Calculated properties

Task: estimate the DFT-PBEsol result for trigonal OZr2 (space group #164).
Answer: lowest zone-centre optic mode frequency (negative when imaginary) 107.2 cm⁻¹, mean linear expansion coefficient α at 300 K 7.449 10⁻⁶/K, linear thermal expansion coefficient perpendicular to the c axis at 300 K 5.471 10⁻⁶/K, c-axis coefficient of thermal expansion (CTE) at 300 K 11.40 10⁻⁶/K, thermodynamic Grüneisen parameter γth at 300 K 1.645 and Cp (300 K) 67.92 J/(mol K)

Q: What does DFT (r2SCAN) give for tetragonal La2MgP4Rh3 (space group #115)?
A: The energy above hull (E_hull) is 49 meV per atom, the cohesive energy is 5.13 eV atom⁻¹, the DOS at EF is 0.34 per eV per atom, the bare Sommerfeld coefficient is 8.1 mJ/(mol K²) and the ρ_calc is 6.89 g/cm3.

Q: What does PBEsol+DMFT give for tetragonal N2NiPtSr4Zn2 (space group #139)?
A: The Sommerfeld constant is 13.94 mJ/(mol K²).

Q: What does DFT (r2SCAN) give for tetragonal Al2Ir3Zn (space group #123)?
A: The energy above hull (E_hull) is 0.0 meV per atom, the cohesive energy is 5.83 eV atom⁻¹, the DOS at EF is 0.16 per eV per atom, the bare Sommerfeld coefficient is 2.28 mJ/(mol K²), the ρ_calc is 14.35 g/cm3 and the formation enthalpy with spin-orbit coupling is -0.794 eV atom⁻¹.

Q: What does DFT (r2SCAN) give for monoclinic PbS2Se2Si (space group #5)?
A: The lowest zone-centre optic mode frequency (negative when imaginary) is 46.46 cm⁻¹, the mean linear expansion coefficient α at 300 K is 13.82 10⁻⁶/K, the thermodynamic Grüneisen parameter γth at 300 K is 0.472, the Cp (300 K) is 135.66 J/(mol K) and the entropy at 298.15 K is 216.36 J/(mol K).

Q: What does r2SCAN+rVV10 give for Ag3InGa2Se6 (space group I-4)?
A: The Cv(50 K) is 127 J/(mol K), the Cv(100 K) is 215 J/(mol K), the Cv(200 K) is 271 J/(mol K), the Cv(298 K) is 286 J/(mol K), the Cv(600 K) is 296 J/(mol K) and the Cv(1000 K) is 298 J/(mol K).

Q: What does DFT (r2SCAN) give for hexagonal ordered In0.25Ga0.75 (space group #194)?
A: The energy above hull (E_hull) is 150 meV per atom, the cohesive energy is 2.58 eV atom⁻¹, the DOS at EF is 0.42 per eV per atom, the bare Sommerfeld coefficient is 0.98 mJ/(mol K²) and the ρ_calc is 6.63 g/cm3.

Task: estimate the DFT (r2SCAN) result for orthorhombic InNi2Tb2 (space group #65).
Answer: energy above hull (E_hull) 0.0 meV per atom, DOS at EF 0.53 per eV per atom, bare Sommerfeld coefficient 6.30 mJ/(mol K²) and ρ_calc 9.00 g/cm3

Task: estimate the PBEsol+DMFT result for monoclinic FeN3Pt3Ti6V2 (space group #12).
Answer: Sommerfeld constant 67.33 mJ/(mol K²)

Q: What does DFT (r2SCAN) give for Zr3NiAu2Zn3 (space group P-62m)?
A: The energy above hull (E_hull) is 32 meV per atom, the cohesive energy is 4.14 eV atom⁻¹, the DOS at EF is 0.79 per eV per atom, the bare Sommerfeld coefficient is 16.65 mJ/(mol K²), the ρ_calc is 9.82 g/cm3 and the formation enthalpy with spin-orbit coupling is -0.503 eV atom⁻¹.

Task: estimate the PBEsol+DMFT result for a (10-10) thin film of Ge2LaMgPd2 (about 8 Å thick (on the ordered crystal's own axes), with Ag for the outermost Pd).
Answer: Sommerfeld constant 10.038 mJ/(mol K²)

Task: estimate the a learned potential, harmonic, on a structure that the potential relaxed and DFT didn't result for TaVW5Re (space group R3m).
Answer: upper-to-lower edge frequency ratio of the lowest phonon band gap (machine-learning potential, 1 if no gap) 1.21, MLIP zero-point energy E_ZPE 32.6 meV per atom and vibrational contribution to the entropy at T = 298 K (ML potential) 248.8 J/(mol K)

Q: What does DFT (r2SCAN) give for monoclinic Au6Ba14Rh3 (space group #8)?
A: The energy above hull (E_hull) is 26 meV per atom, the cohesive energy is 3.34 eV atom⁻¹, the DOS at EF is 0.62 per eV per atom, the bare Sommerfeld coefficient is 33.8 mJ/(mol K²), the ρ_calc is 6.39 g/cm3 and the formation enthalpy with spin-orbit coupling is -0.491 eV atom⁻¹.

Q: What does DFT (r2SCAN) give for zinc-blende GeSi (space group F-43m)?
A: The Cv(50 K) is 8.6 J/(mol K), the Cv(100 K) is 20.8 J/(mol K), the Cv(200 K) is 36.4 J/(mol K), the Cv(298 K) is 42.8 J/(mol K), the Cv(600 K) is 48.0 J/(mol K) and the Cv(1000 K) is 49.2 J/(mol K).

Q: What does DFT (r2SCAN) give for hexagonal Al11Mg (space group #191)?
A: The energy above hull (E_hull) is 80 meV per atom, the cohesive energy is 3.36 eV atom⁻¹, the DOS at EF is 0.40 per eV per atom, the bare Sommerfeld coefficient is 11.3 mJ/(mol K²) and the ρ_calc is 2.64 g/cm3.

Q: What does PBEsol+DMFT give for monoclinic BrCl3Mo (space group #12)?
A: The Sommerfeld constant is 14.975 mJ/(mol K²).